When the (0 0 1) facet of Ni$_4$O$_5$ (I4/m, #87) is calculated with r2SCAN, the surface energy is 1.1 J/m².

When the (1 0 0) facet of CdK$_2$GeSe$_4$ (I$\bar{4}$, #82) (film 11.3 angstroms in thickness) is calculated with r²SCAN+rVV10, the surface energy is 0.4 J/m².

When the (103) surface of KCu4Te2S (P4/mmm) is calculated with PBEsol (remark: perhaps lowered by a distortion), the surface energy is 0.2 J/m².

When the (0 1 0) facet of Pd$_3$Mn$_2$ (Cmmm, #65) is calculated with r2SCAN, the surface energy is 1.7 J/m².

We ran r2SCAN on the (211) surface of Re2BeB2 (P4/mbm) and found that its surface energy is 2.9 J/m².

When the (1 1 1) facet of WMn$_2$Si (Fm$\bar{3}$m, #225) (ISPIN = 1) is calculated with r2SCAN, the surface energy is 3.6 J/m².

When the (0001) facet of VAlO$_3$ (R$\bar{3}$, #148) is calculated with r2SCAN, the surface energy is 1.7 J/m².

We ran r2SCAN on the (10$\bar{1}$0) facet of Al$_3$CoLu$_2$ (P6$_3$/mmc, #194) (Lu$_2$Al termination above 2 Al) and found that its surface energy is 1.5 J/m².

We ran r²SCAN+rVV10 on the (11-20) surface of GaC3NH12 (R3m) and found that its surface energy is 0.1 J/m².

When the (21$\bar{3}$0) facet of Ag$_2$Zr (P6/mmm, #191) is calculated with r2SCAN, the surface energy is 1.6 J/m².

When the (1 1 0) facet of antiperovskite TlEr$_3$C is calculated with r2SCAN, the surface energy is 1.5 J/m².

When the (1 0 0) facet of PtCoZr$_4$ (I422, #97) (film 9.7 angstroms in thickness) is calculated with SOGGA (remark: doubtful: it includes the strain energy of another functional's geometry), the surface energy is 2.2 J/m².

When the (001) surface of thenardite (Na2SO4) (Fddd) (ending in 2 O over Na2S) is calculated with r2SCAN, the surface energy is 0.4 J/m².

When the (1 0 3) facet of AlW$_3$ (P4/mmm, #123) is calculated with r2SCAN, the surface energy is 2.8 J/m².

We ran r2SCAN on the (1 0 1) facet of inverse spinel copper(II) gallate (Imma, #74) (a half-occupied layer of Cu termination above Ga) and found that its surface energy is 1.6 J/m².

We ran r2SCAN on the (3 1 $\bar{1}$) facet of vaterite-type lutetium orthoborate (C2/c, #15) and found that its surface energy is 1.0 J/m².

We ran r2SCAN on the (10-1) surface of ZrTi5N5 (Cm) and found that its surface energy is 1.7 J/m².

When the (1 1 0) facet of Al$_4$As$_2$S$_3$ (Cmc2$_1$, #36) is calculated with r²SCAN+rVV10, the surface energy is 0.7 J/m².

When the (11-20) surface of Lu3MgZrN5 (P3m1) is calculated with r2SCAN, the surface energy is 2.4 J/m².

When the (0001) facet of magnesium indium selenide (MgIn$_2$Se$_4$) (R$\bar{3}$m, #166) is calculated with r²SCAN+rVV10, the surface energy is 0.1 J/m².

When the (0 0 1) facet of Bi$_2$HgSn$_2$ (P$\bar{1}$, #2) (film 17.2 angstroms in thickness) is calculated with optB86b-vdW (remark: doubtful: it includes the strain energy of another functional's geometry), the surface energy is 0.7 J/m².

When the (1 0 2) facet of V$_3$BaO$_8$ (P$\bar{1}$, #2) (a half-occupied layer of O termination above O) is calculated with r²SCAN+U, the surface energy is 0.3 J/m².

When the (110) surface of RuIr4 (I4/m) (4.3 Å film) is calculated with SCAN+rVV10 (remark: doubtful: it includes the strain energy of another functional's geometry), the surface energy is 4.0 J/m².

When the (01$\bar{1}$2) facet of NiCoWLaSi$_2$ (P3m1, #156) (ISPIN = 1) is calculated with PBEsol, the surface energy is 2.0 J/m².

When the (20-23) surface of Pt2ZrAl (P63/mmc) is calculated with PBEsol, the surface energy is 2.1 J/m².

When the (001) surface of Na2IrO4 (Pbca) is calculated with r2SCAN, the surface energy is 0.4 J/m².

We ran r2SCAN on the (10-10) surface of MnNb3Se6 (P6322) (ending in half a plane of Nb2Se4 over MnNb2Se4) and found that its surface energy is 1.1 J/m².

We ran r2SCAN on the (0 0 1) facet of Sc$_5$O$_7$ (C2/m, #12) and found that its surface energy is 1.3 J/m².

We ran r2SCAN on the (20$\bar{2}$1) facet of ordered W$_{0.5}$Mo$_{0.5}$C (P$\bar{6}$m2, #187) and found that its surface energy is 3.7 J/m².

When the (10$\bar{1}$0) facet of Fe$_3$Sc$_2$Si (P6$_3$/mmc, #194) is calculated with PBEsol, the surface energy is 2.4 J/m².

When the (11$\bar{2}$3) facet of BiGa$_4$Sb$_3$ (R3m, #160) is calculated with r2SCAN, the surface energy is 0.6 J/m².

When the (10-1) surface of Sr7CdGa16Te16Se16 (P2) is calculated with r2SCAN, the surface energy is 0.2 J/m².